First-principles data

Crystal & Space group & Case & Method & Remark & Result \\
\hline
Li2PdH6 & Fm-3m & - & DFT-LDA & - & frequency of the lowest Γ-point optical mode (negative values denote imaginary frequencies) 215.3 cm^-1; average high-frequency dielectric constant 5.321; zero-frequency electronic refractive index (directional average) 2.307; optical birefringence (extraordinary minus ordinary) 0.000 \\
a-Y23.6Hf6.1La5Si3.4O61.9 & - & - & r2SCAN with HSE06's shift & a learned potential made the glass & calculated optical band gap (Tauc) 5.533 eV; optical constant n at 633 nm 1.967 \\
tetragonal Pt8V & I4/mmm & - & r2SCAN+rVV10 & - & enthalpy of formation -0.3 eV atom⁻¹ \\
tetragonal CuMnRbTe2 & I-4m2 & - & r2SCAN+rVV10 & - & convex hull distance ΔE_hull 0.0 meV/atom; cohesive energy 3.41 eV atom⁻¹; mass density 5.44 g/cm3; SOC-corrected formation energy -0.718 eV atom⁻¹ \\
hexagonal Hf6PSn2 & P-62m & - & r2SCAN meta-GGA & - & plasma frequency ωp 2.52 eV; √⟨v_F²⟩ 3.85 ×10⁵ m/s; λ × ρ0 31.7 ×10⁻¹⁶ Ω m²; minimum plasma frequency 1.64 eV; largest intraband plasma frequency 3.69 eV; ρ × λ (best axis) 15.7 ×10⁻¹⁶ Ω m² \\
tetragonal AlV2 & I4/mmm & - & TPSS & - & density of states within about 0.2 eV of the Fermi energy 0.915 states/eV per atom; mean Fermi velocity ⟨vF⟩ 2.770 10⁵ m/s \\
tetragonal CoGaZr4 & P4/mcc & (101) face, film 6.2 angstroms in thickness & r2SCAN+SOC & - & density of states within about 0.2 eV of the Fermi energy 1.098 states/eV per atom \\
rhombohedral AlSbTeZn & R3m & silicon atom occupying an aluminum lattice site (SiAl) & r2SCAN+rVV10 with HSE06 band edges & - & no. of unpaired e⁻ (charge +1) 0.00; no. of unpaired e⁻ (charge 0) 1; no. of unpaired e⁻ (charge -1) 0.00 \\
tetragonal IrLaSn3 & I4mm & - & r2SCAN meta-GGA & - & mean imaginary dielectric constant ε₂ due to interband transitions at wavelengths of 800 to 2500 nm 31 \\
tetragonal BaBiCaH & P4/nmm & - & r2SCAN+rVV10 & - & convex hull distance ΔE_hull 77 meV/atom; cohesive energy 3.26 eV atom⁻¹; mass density 5.37 g/cm3; SOC-corrected formation energy -0.918 eV atom⁻¹ \\
Sr3RuO6 & C2/m & -1% uniaxial strain along [100] & DFT (PBEsol) & - & calculated band gap 0.0 eV \\
monoclinic BrCdClO2Sn2 & Cm & - & r2SCAN+rVV10 & - & per-atom electron population of the occupied O(2p) states 5.0; band center ε_2p − E_VBM of occupied O states -3.71 eV; per-atom electron population of the occupied Br(4p) states 5.5; band center ε_4p − E_VBM of occupied Br states -2.46 eV; per-atom electron population of the occupied Cl(3p) states 5.6; band center ε_3p − E_VBM of occupied Cl states -2.92 eV \\
cubic Ca3Ga4Pt4 & I-43m & - & r2SCAN meta-GGA & - & B0 103 GPa \\
trigonal F6KRhTl & P312 & - & r2SCAN shifted to the HSE06 gap & - & zero-frequency electronic refractive index 2.78; electronic contribution to the dielectric constant 7.72; Δn(λ → ∞) 1.354; 589 nm birefringence 1.582; photon energy hν at the 1 per micron onset of direct absorption 1.02 eV; calculated energy difference ΔE (absorption onset minus band gap) 0.17 eV \\
monoclinic ordered Mg0.5Zn1.5Ag3 & P2_1/m & - & r2SCAN meta-GGA & - & plasma frequency ωp 7.59 eV; √⟨v_F²⟩ 11.7 ×10⁵ m/s; λ × ρ0 10.4 ×10⁻¹⁶ Ω m²; minimum plasma frequency 7.05 eV; largest intraband plasma frequency 8.15 eV; ρ × λ (best axis) 9.19 ×10⁻¹⁶ Ω m² \\
orthorhombic Ge2Si2TiZr & F222 & - & r2SCAN+SOC & - & enthalpy of formation -0.4 eV atom⁻¹ \\
Ti3VC2P2 & P-6m2 & P-6m2 order with 15% unlike pairs & PET-OMat-S (machine-learned potential) & - & atomic volume 12 A^3/atom \\
a-In26.8Sn11O62.2 & - & - & r2SCAN+rVV10 & a learned potential made the glass; this method failed its lab check; its conductivities tend to be low & vibrational thermal conductivity at 600 K in the Allen–Feldman model 0.909 W m-1 K-1 \\
Sc2Ni3Ge & P63/mmc & - & r2SCAN meta-GGA & - & B0 149 GPa \\
Y3Pt4Al4 & Immm & - & r2SCAN meta-GGA & - & elastic constant C11 198 GPa; elastic constant C12 111 GPa; elastic constant C13 100 GPa; elastic constant C22 164 GPa; elastic constant C23 87.4 GPa; elastic constant C33 187 GPa \\
ScPt & Pnma & - & r2SCAN meta-GGA & - & real permittivity ε′ at 633 nm 3.0; imaginary part of the dielectric function at 633 nm 16 \\
trigonal Br3La4S2 & P-3m1 & - & r2SCAN meta-GGA & - & superconducting gap variation across the Fermi surface (r2SCAN, SOC-corrected where applicable) 53 %; intrinsic London penetration depth from r²SCAN, with any correction for spin-orbit coupling 80 nm; ξ0 (clean limit, r2SCAN + any SOC correction) 357 nm; product λ⟨ω²⟩ of EPC constant and mean square phonon frequency in r2SCAN, with any SOC correction 90 meV²; logarithmic average phonon frequency ω_log in r2SCAN, including any spin-orbit correction 9.5 meV \\
orthorhombic NiPt5 & Cmmm & (010) face, film 17.4 angstroms in thickness & optB86b-vdW & - & density of states within about 0.2 eV of the Fermi energy 1.640 states/eV per atom; spin polarisation in the vicinity of the Fermi level -28.00 %; largest atomic spin magnetic moment 0.720 Bohr magnetons \\
tetragonal FeGe2RhSr & I-4m2 & - & r2SCAN meta-GGA & - & per-atom electron population of the occupied Fe(3d) states 6.7; occupied Fe 3d band centre relative to EF -2.71 eV; per-atom electron population of the occupied Rh(4d) states 8.5; occupied Rh 4d band centre relative to EF -2.82 eV; per-atom electron population of the occupied Ge(4s) states 1.5; occupied Ge 4s band centre relative to EF -8.98 eV \\